Calculated properties

orthorhombic Y₂Se₂S in No. 71, at 300 K
functional: r2SCAN+rVV10
κ_lat (a axis): 11 W m-1 K-1
κ_L,b: 9.5 W m-1 K-1
κ_ph ∥ c: 4.5 W m-1 K-1

monoclinic HgHo₂O₄ in No. 12, at 300 K
functional: DFT (r2SCAN)
phonon thermal conductivity (κ_ph): 5.1 W m-1 K-1
κ_lat without phonon-isotope scattering: 5.1 W m-1 K-1
κ_lat (grain size 100 nm): 3.2 W m-1 K-1
lattice contribution to the thermal diffusivity: 2.2 mm²/s
heat capacity at constant volume (C_v): 2.35 MJ/(m³ K)
heat-capacity-weighted mean anharmonic linewidth relative to frequency (%): 2.2

orthorhombic Be₂Zn₂K₂Si₃O₁₁ in No. 74, at 300 K
functional: DFT (r2SCAN)
κ_lat (a axis): 3.3 W m-1 K-1
κ_L,b: 2.5 W m-1 K-1
κ_ph ∥ c: 1.9 W m-1 K-1

rhombohedral HfNi₂GeO₆ in No. 146, at 300 K
functional: r2SCAN+U
phonon thermal conductivity (κ_ph): 12 W m-1 K-1
κ_lat without phonon-isotope scattering: 12 W m-1 K-1
κ_lat (grain size 100 nm): 5.7 W m-1 K-1
lattice contribution to the thermal diffusivity: 3.8 mm²/s
heat capacity at constant volume (C_v): 3.04 MJ/(m³ K)
heat-capacity-weighted mean anharmonic linewidth relative to frequency (%): 1.6

monoclinic AlScCaSiO₆ in No. 14, at 600 K
functional: DFT (r2SCAN)
κ_lat (a axis): 3.9 W m-1 K-1
κ_L,b: 2.9 W m-1 K-1
κ_ph ∥ c: 3.0 W m-1 K-1

tetragonal VEuO₄ in No. 88, at 300 K
functional: DFT (r2SCAN)
κ_lat (a axis): 6.8 W m-1 K-1
κ_L,b: 6.8 W m-1 K-1
κ_ph ∥ c: 5.4 W m-1 K-1

orthorhombic C₂HN₃ in No. 36, at 600 K
functional: DFT (r2SCAN)
κ_lat (a axis): 46 W m-1 K-1
κ_L,b: 46 W m-1 K-1

Cd4Be3Si3O12Te in P-43n, at 600 K
functional: DFT (r2SCAN)
phonon thermal conductivity (κ_ph): 2.5 W m-1 K-1
κ_lat without phonon-isotope scattering: 2.6 W m-1 K-1
κ_lat (grain size 100 nm): 1.8 W m-1 K-1
lattice contribution to the thermal diffusivity: 0.96 mm²/s
heat capacity at constant volume (C_v): 2.64 MJ/(m³ K)
heat-capacity-weighted mean anharmonic linewidth relative to frequency (%): 3.3

Na3AgO2 in Ibam, at 300 K
functional: DFT (r2SCAN)
phonon thermal conductivity (κ_ph): 4.3 W m-1 K-1
κ_lat without phonon-isotope scattering: 4.4 W m-1 K-1
κ_lat (grain size 100 nm): 3.2 W m-1 K-1
lattice contribution to the thermal diffusivity: 1.7 mm²/s
heat capacity at constant volume (C_v): 2.54 MJ/(m³ K)
heat-capacity-weighted mean anharmonic linewidth relative to frequency (%): 3.6

orthorhombic VScO₄ in No. 63, at 300 K
functional: DFT (r2SCAN)
phonon thermal conductivity (κ_ph): 10 W m-1 K-1
κ_lat without phonon-isotope scattering: 10 W m-1 K-1
κ_lat (grain size 100 nm): 7.0 W m-1 K-1
lattice contribution to the thermal diffusivity: 4.4 mm²/s
heat capacity at constant volume (C_v): 2.32 MJ/(m³ K)
heat-capacity-weighted mean anharmonic linewidth relative to frequency (%): 1.4

Sr3CdPtO6 in R-3c, at 600 K
functional: DFT (r2SCAN)
phonon thermal conductivity (κ_ph): 2.3 W m-1 K-1
κ_lat without phonon-isotope scattering: 2.3 W m-1 K-1
κ_lat (grain size 100 nm): 2.0 W m-1 K-1
lattice contribution to the thermal diffusivity: 0.83 mm²/s
heat capacity at constant volume (C_v): 2.77 MJ/(m³ K)
heat-capacity-weighted mean anharmonic linewidth relative to frequency (%): 5.0

tetragonal TiNdLiO₄ in No. 129, at 300 K
functional: DFT (r2SCAN)
phonon thermal conductivity (κ_ph): 5.9 W m-1 K-1
κ_lat without phonon-isotope scattering: 5.9 W m-1 K-1
κ_lat (grain size 100 nm): 4.3 W m-1 K-1
lattice contribution to the thermal diffusivity: 2.2 mm²/s
heat capacity at constant volume (C_v): 2.65 MJ/(m³ K)
heat-capacity-weighted mean anharmonic linewidth relative to frequency (%): 3.3

orthorhombic YRaLiS₃ in No. 63, at 300 K
functional: DFT (r2SCAN)
phonon thermal conductivity (κ_ph): 2.9 W m-1 K-1
κ_lat without phonon-isotope scattering: 2.9 W m-1 K-1
κ_lat (grain size 100 nm): 2.0 W m-1 K-1
lattice contribution to the thermal diffusivity: 1.9 mm²/s
heat capacity at constant volume (C_v): 1.53 MJ/(m³ K)
heat-capacity-weighted mean anharmonic linewidth relative to frequency (%): 1.8

triclinic V₃RbCs₂F₁₂ in No. 2, at 300 K
functional: r2SCAN+U
κ_lat (a axis): 0.64 W m-1 K-1
κ_L,b: 0.97 W m-1 K-1
κ_ph ∥ c: 0.97 W m-1 K-1

monoclinic TaAlO₄ in No. 14, at 600 K
functional: DFT (r2SCAN)
phonon thermal conductivity (κ_ph): 4.5 W m-1 K-1
κ_lat without phonon-isotope scattering: 4.5 W m-1 K-1
κ_lat (grain size 100 nm): 3.9 W m-1 K-1
lattice contribution to the thermal diffusivity: 1.2 mm²/s
heat capacity at constant volume (C_v): 3.63 MJ/(m³ K)
heat-capacity-weighted mean anharmonic linewidth relative to frequency (%): 6.0

orthorhombic Al₂Ba₃P₄ in No. 62, at 300 K
functional: r2SCAN+rVV10
phonon thermal conductivity (κ_ph): 1.9 W m-1 K-1
κ_lat without phonon-isotope scattering: 1.9 W m-1 K-1
κ_lat (grain size 100 nm): 1.2 W m-1 K-1
lattice contribution to the thermal diffusivity: 1.3 mm²/s
heat capacity at constant volume (C_v): 1.40 MJ/(m³ K)
heat-capacity-weighted mean anharmonic linewidth relative to frequency (%): 1.9